{"formula": "Ga4K2O7", "sg": "P-31m, No. 162", "xc": "an optimally tuned hybrid (PBE-based, with a spin-orbit correction)", "theoretical excess of the least direct gap over the band gap, by the optimally tuned hybrid [eV]": 0.04}
{"formula": "CdZn3(CN2)4", "sg": "C2", "xc": "an optimally tuned hybrid (PBE-based, with a spin-orbit correction)", "theoretical excess of the least direct gap over the band gap, by the optimally tuned hybrid [eV]": 0.40}
{"formula": "Ag2GeTeS2", "sg": "Cc", "xc": "an optimally tuned hybrid (PBE-based, with a spin-orbit correction)", "theoretical excess of the least direct gap over the band gap, by the optimally tuned hybrid [eV]": 0.24}
{"formula": "InAgTeS", "sg": "I2_12_12_1, No. 24", "xc": "an optimally tuned hybrid (PBE-based, with a spin-orbit correction)", "theoretical excess of the least direct gap over the band gap, by the optimally tuned hybrid [eV]": 0.00}
{"formula": "NaInNbP3O12", "sg": "R-3, No. 148", "xc": "an optimally tuned hybrid (PBE-based, with a spin-orbit correction)", "theoretical excess of the least direct gap over the band gap, by the optimally tuned hybrid [eV]": 0.00}